Computed values

IrCoFe₄ in C2/m, no. 12 | DFT (r2SCAN) | Co-site Vzz: -0.36 ×10²¹ V/m² | magnitude of e²qQ/h at the Co site: 3.69 MHz | frequency of the uppermost Co NQR line: 0.764 MHz
CuNiBaSi in P3̄m1, no. 164 | DFT (r2SCAN) | Ba-site Vzz: -20.8 ×10²¹ V/m² | asymmetry parameter η of the Ba EFG tensor: 0.00 | magnitude of e²qQ/h at the Ba site: 119 MHz | frequency of the uppermost Ba NQR line: 59.3 MHz | Ni-site Vzz: 4.27 ×10²¹ V/m² | asymmetry parameter η of the Ni EFG tensor: 0.00
Cr₃W₂Ge in R3̄m, no. 166 | DFT (r2SCAN) | W-site Vzz: -9.82 ×10²¹ V/m² | asymmetry parameter η of the W EFG tensor: 0.07 | Cr-site Vzz: 5.38 ×10²¹ V/m² | asymmetry parameter η of the Cr EFG tensor: 0.51 | magnitude of e²qQ/h at the Cr site: 19.5 MHz | frequency of the uppermost Cr NQR line: 10.2 MHz
ZnCo₂HfY in Imm2, no. 44 | DFT (r2SCAN) | Co-site Vzz: -1.13 ×10²¹ V/m² | asymmetry parameter η of the Co EFG tensor: 0.44 | magnitude of e²qQ/h at the Co site: 11.5 MHz | frequency of the uppermost Co NQR line: 2.42 MHz | Zn-site Vzz: 7.68 ×10²¹ V/m² | asymmetry parameter η of the Zn EFG tensor: 0.73
Cu₄HfSc in P4/mmm, no. 123 | DFT (r2SCAN) | Sc-site Vzz: 0.63 ×10²¹ V/m² | asymmetry parameter η of the Sc EFG tensor: 0.00 | magnitude of e²qQ/h at the Sc site: 3.35 MHz | frequency of the uppermost Sc NQR line: 0.718 MHz | Hf-site Vzz: 5.75 ×10²¹ V/m² | asymmetry parameter η of the Hf EFG tensor: 0.00
ZnCoNaH₆ in P312, no. 149 | DFT (r2SCAN) | Na-site Vzz: -0.53 ×10²¹ V/m² | asymmetry parameter η of the Na EFG tensor: 0.00 | magnitude of e²qQ/h at the Na site: 1.34 MHz | frequency of the uppermost Na NQR line: 0.671 MHz | Co-site Vzz: 2.35 ×10²¹ V/m² | asymmetry parameter η of the Co EFG tensor: 0.00
Sr2RuCuN in P4/mmm | DFT (r2SCAN) | Sr-site Vzz: -10.5 ×10²¹ V/m² | asymmetry parameter η of the Sr EFG tensor: 0.39 | magnitude of e²qQ/h at the Sr site: 77.6 MHz | frequency of the uppermost Sr NQR line: 12.8 MHz | Ru-site Vzz: -22.0 ×10²¹ V/m² | asymmetry parameter η of the Ru EFG tensor: 0.00
PbO in Fmm2, no. 42 | r²SCAN+rVV10 | Pb-site Vzz: -45.3 ×10²¹ V/m² | asymmetry parameter η of the Pb EFG tensor: 0.15 | O-site Vzz: 2.10 ×10²¹ V/m² | asymmetry parameter η of the O EFG tensor: 0.13 | magnitude of e²qQ/h at the O site: 1.30 MHz | frequency of the uppermost O NQR line: 0.388 MHz
Ga₃CuCa₂ in Cm, no. 8 | DFT (r2SCAN) | Cu-site Vzz: 2.29 ×10²¹ V/m² | asymmetry parameter η of the Cu EFG tensor: 0.12 | magnitude of e²qQ/h at the Cu site: 12.2 MHz | frequency of the uppermost Cu NQR line: 6.10 MHz
NpOCl₄ in I4/m, no. 87 | r²SCAN+rVV10 | O-site Vzz: 4.94 ×10²¹ V/m² | asymmetry parameter η of the O EFG tensor: 0.00 | magnitude of e²qQ/h at the O site: 3.06 MHz | frequency of the uppermost O NQR line: 0.918 MHz | Cl-site Vzz: 7.96 ×10²¹ V/m² | asymmetry parameter η of the Cl EFG tensor: 0.10
Cs2KMn(CN)6 in P21/c | DFT (r2SCAN) | Cs-site Vzz: -2.91 ×10²¹ V/m² | asymmetry parameter η of the Cs EFG tensor: 0.66 | magnitude of e²qQ/h at the Cs site: 0.241 MHz | frequency of the uppermost Cs NQR line: 0.049 MHz | K-site Vzz: 0.59 ×10²¹ V/m² | asymmetry parameter η of the K EFG tensor: 0.88
PtAsP in P2₁3, no. 198 | DFT (r2SCAN) | As-site Vzz: 6.75 ×10²¹ V/m² | asymmetry parameter η of the As EFG tensor: 0.00 | magnitude of e²qQ/h at the As site: 50.8 MHz | frequency of the uppermost As NQR line: 25.4 MHz | P-site Vzz: 2.92 ×10²¹ V/m² | asymmetry parameter η of the P EFG tensor: 0.00